[PET-OMAD-S (machine-learned potential)] TaZrInAl [P4mm]: volume of the unit cell (4 atoms) = 74.69 Å³